DFT results

formula, space group, case, functional, average Mössbauer isomer shift (IS) referenced to iridium metal [mm/s]
Co3Ni2Ir4, C2/m, 193Ir Mössbauer parameters, r²SCAN, 0.61